DFT results

Q: What does DFT-PBEsol give for Sc4Sb2PSe in P4/mmm?
A: The unit cell volume (Z = 1) is 174.1 Å³.

Task: estimate the DFT (LDA) result for Ge3Si3N8 in R3.
Answer: unit cell volume (hexagonal axes) 433.4 Å³, number of atoms in the cell 42 and volume per atom 10.32 Å³

Q: What does DFT-PBEsol give for TaNiSi in P-62m?
A: The unit cell volume is 119.0 Å³ and the number of formula units Z is 3.

Task: estimate the DFT-PBEsol result for TlBiSe2 in R-3m.
Answer: unit cell volume (hexagonal axes, Z = 3) 350.9 Å³ and volume per atom 29.24 Å³

Q: What does DFT-PBEsol give for Zn5CdO6 in R32?
A: The unit cell volume (hexagonal axes, Z = 3) is 429.6 Å³.

Q: What does r2SCAN+D4 give for brownmillerite dicalcium ferrite?
A: The unit cell volume is 441.0 Å³ and the number of atoms in the cell is 36.

Q: What does hybrid DFT (HSE06) give for Be2Cd2STe3 in Pmm2?
A: The unit cell volume is 207.3 Å³ and the number of formula units Z is 1.

Q: What does DFT-PBEsol give for Ti2Nb3N5 in C2/m?
A: The unit cell volume is 200.8 Å³, the number of atoms in the cell is 20 and the volume per atom is 10.04 Å³.

Q: What does DFT (r2SCAN) give for AlGaS2Te in Pmm2?
A: The unit cell volume is 516.8 Å³, the number of atoms in the cell is 20 and the volume per atom is 25.84 Å³.

Q: What does MS0 give for ScNi2Zn in P4/mmm?
A: The unit cell volume is 53.92 Å³ and the number of formula units Z is 1.

Q: What does DFT-PBEsol give for Ga5Sn2 in C2/m?
A: The unit cell volume (Z = 2) is 287.4 Å³.

Q: What does r2SCAN+D3(BJ)-ATM give for InGaS2 in P-6m2?
A: The unit cell volume (8 atoms) is 192.8 Å³ and the volume per atom is 24.10 Å³.

Task: estimate the DFT (r2SCAN) result for Au2CdSiSe4 in Pmn21.
Answer: unit cell volume (Z = 2) 412.7 Å³

Task: estimate the r2SCAN+U result for Cs4NiO5 in P-1.
Answer: unit cell volume 475.6 Å³ and number of atoms in the cell 20

Task: estimate the PET-MAD-S 1.6 (machine-learned potential) result for LaGaTe2H2 in Pmm2.
Answer: unit cell volume (Z = 1) 133.9 Å³ and volume per atom 22.31 Å³

Task: estimate the r2SCAN+rVV10 result for CoCuSnBi in P3m1.
Answer: unit cell volume 73.61 Å³ and number of atoms in the cell 4